First-principles data

r2SCAN meta-GGA run on Sr3Zn2In (P4/mmm) finished: density of states at the Fermi energy = 0.59 per eV per atom
r2SCAN meta-GGA run on CuAgZn5 (P4/mmm) finished: density of states at the Fermi energy = 0.27 per eV per atom
r2SCAN meta-GGA run on Ca6In5Al (Cmmm) finished: density of states at the Fermi energy = 0.42 per eV per atom
r2SCAN meta-GGA run on Zr2RhB6 (Pbam) finished: density of states at the Fermi energy = 0.21 per eV per atom